Computed values

SnPtS2Se2 (space group P2/m), 2D sheet, 1 monolayer by rev-vdW-DF2 → cleavage energy Ecl 0.3 J m⁻²
Sb4SSe3Te2 (space group Cm), 2D sheet, number of layers: 2 by r2SCAN+D3(BJ) → cleavage energy Ecl 0.4 J m⁻²